Simulation summary

r2SCAN gives bismuth rhodium oxide (BiRhO3) [R3c] a shear modulus of 58.5 GPa, a Young's modulus of 155 GPa, a Poisson ratio of 0.32, a density of 9.65 g/cm³, a hydrostatic bulk modulus of 133 GPa and a universal anisotropy index of 1.8.

r²SCAN+U gives bismuth tantalum vanadium oxide (Bi4TaV3O16) [C2] a shear modulus of 38 GPa and a Young's modulus of 102 GPa.

r2SCAN predicts that lutetium aluminum oxide (LuAlO3) [Ia-3] has a shear modulus of 94 GPa and a Young's modulus of 241 GPa.

r2SCAN predicts that strontium cadmium oxide (Sr3CdO) [P4/mmm] has a shear modulus of 22 GPa and a Young's modulus of 55 GPa.

r2SCAN predicts that τ-boride Zr2Ni21B6 has a shear modulus of 91.2 GPa, a Young's modulus of 243 GPa, a Poisson ratio of 0.33, a density of 8.50 g/cm³, a hydrostatic bulk modulus of 242 GPa and a universal anisotropy index of 0.00.

r2SCAN gives CaPd2P2 [I4/mmm] a shear modulus of 51.2 GPa, a Young's modulus of 135 GPa, a Poisson ratio of 0.32, a density of 6.28 g/cm³, a hydrostatic bulk modulus of 121 GPa and a universal anisotropy index of 0.30.

Experiment gives MgCd3 (P63/mmc) a shear modulus of 11 GPa (Voigt average from measured stiffnesses). r2SCAN predicts that D019 MgCd3 [P63/mmc] has a shear modulus of 17 GPa and a Young's modulus of 45 GPa.

r²SCAN+U predicts that bismuth nickel oxide (Bi2NiO6) [P-31m] has a shear modulus of 52 GPa and a Young's modulus of 138 GPa.

r2SCAN gives Sc3ZrO [R3m] a shear modulus of 33 GPa and a Young's modulus of 87 GPa.

r2SCAN gives intermetallic SrMg10Zn2 [Fmmm] a shear modulus of 25.2 GPa, a Young's modulus of 62.4 GPa, a Poisson ratio of 0.24, a density of 2.58 g/cm³, a hydrostatic bulk modulus of 39.5 GPa and a universal anisotropy index of 0.28.

r²SCAN+rVV10 gives intermetallic Ra11Bi10 [Immm] a shear modulus of 16 GPa and a Young's modulus of 39 GPa.

r2SCAN gives SrCuZnSi2 [I-4m2] a shear modulus of 62.1 GPa, a Young's modulus of 149 GPa, a Poisson ratio of 0.20, a density of 5.04 g/cm³, a hydrostatic bulk modulus of 82.4 GPa and a universal anisotropy index of 0.15.

r2SCAN predicts that manganese niobium palladium selenide (MnNbPdSe4) [Cm] has a shear modulus of 27.6 GPa, a Young's modulus of 69.4 GPa, a Poisson ratio of 0.26, a density of 6.45 g/cm³, a hydrostatic bulk modulus of 42.7 GPa and a universal anisotropy index of 0.83.

r²SCAN+rVV10 predicts that C20H17ClN2O4 [P1] has a shear modulus of 4.7 GPa, a Young's modulus of 12.8 GPa, a Poisson ratio of 0.36, a density of 1.53 g/cm³, a hydrostatic bulk modulus of 13.5 GPa and a universal anisotropy index of 3.8.

r2SCAN predicts that La2BiRhO6 [P21/c] has a shear modulus of 47.4 GPa, a Young's modulus of 129 GPa, a Poisson ratio of 0.36, a density of 7.93 g/cm³, a hydrostatic bulk modulus of 156 GPa and a universal anisotropy index of 0.94.

r²SCAN+rVV10 gives rubidium scandium telluride (RbScTe2) [P-3m1] a shear modulus of 20 GPa and a Young's modulus of 51 GPa.

r²SCAN+rVV10 predicts that yttrium bismuth telluride (Y4BiTe3) [R-3m] has a shear modulus of 31 GPa and a Young's modulus of 80 GPa.

r2SCAN predicts that scandium iridium tin boride (ScIr5SnB3) [Pmc21] has a shear modulus of 81 GPa and a Young's modulus of 219 GPa.

r2SCAN predicts that CuInCr4S8 [F-43m] has a shear modulus of 40.9 GPa, a Young's modulus of 107 GPa, a Poisson ratio of 0.31, a density of 4.18 g/cm³, a hydrostatic bulk modulus of 91.7 GPa and a universal anisotropy index of 0.19.

r2SCAN predicts that intermetallic Fe3Rh2 [R-3m] has a shear modulus of 93 GPa and a Young's modulus of 241 GPa.

r2SCAN predicts that SmGa2 [P6/mmm] has a shear modulus of 64 GPa and a Young's modulus of 151 GPa.

r2SCAN predicts that intermetallic NbV8Al2 [C2/m] has a shear modulus of 58.0 GPa, a Young's modulus of 150 GPa, a Poisson ratio of 0.30, a density of 5.82 g/cm³, a hydrostatic bulk modulus of 122 GPa and a universal anisotropy index of 0.30.

r²SCAN+rVV10 gives Ba2Bi2O2Se3 [C2/m] a shear modulus of 24.8 GPa, a Young's modulus of 62.6 GPa, a Poisson ratio of 0.26, a density of 6.74 g/cm³, a hydrostatic bulk modulus of 42.1 GPa and a universal anisotropy index of 0.46.

r2SCAN predicts that barium iridium oxide (Ba3Ir2O9) [R-3c] has a shear modulus of 32.0 GPa, a Young's modulus of 84.7 GPa, a Poisson ratio of 0.32, a density of 7.65 g/cm³, a hydrostatic bulk modulus of 77.3 GPa and a universal anisotropy index of 1.2.